Formula & Space group & Theory & States at the Fermi level [per eV per atom] \\
\hline
Zr$_2$TiBi & P4/mmm & r²SCAN & 0.57 \\